Computed values

Ir4Cu3O12 (space group #204) / r2SCAN / crystal density 9.55 g/cm^3 / ΔE vs. competing phases 72 meV/atom / cohesion energy 4.70 eV/atom / electronic DOS g(EF) 0.69 per eV per atom
trizinc divanadate (Zn3V2O8) (space group #64) / r2SCAN / Fröhlich αe 4.49 / large-polaron binding energy Ep (electrons) 298.3 meV / hole Fröhlich coupling constant α 2.89 / hole Fröhlich polaron binding energy E_pol 187.0 meV / mode-averaged longitudinal polar-optical phonon energy 62 meV
Mg2HgBeTe4 (space group #160) / PBEsol / directional harmonic mean hole mass ⟨1/mh*⟩⁻¹ 0.220 m_e / VRH shear modulus G 13.93 GPa / Hill Young's modulus EH 37.54 GPa / elastic constant C11 59.41 GPa / elastic constant C12 28.24 GPa
PbMgSi2O6 (space group C2/c) / r2SCAN / convex hull distance ΔE_hull 12 meV/atom / cohesion energy 5.80 eV/atom / crystal density 5.39 g/cm^3 / formation energy E_f calculated with spin–orbit coupling (SOC) -2.674 eV/atom